Computed values

MgLaAgAu (R3m, #160) | PET-MAD-S 1.6 (machine-learned potential) | cell volume (hexagonal axes): 281.7 Å³ | number of formula units Z: 3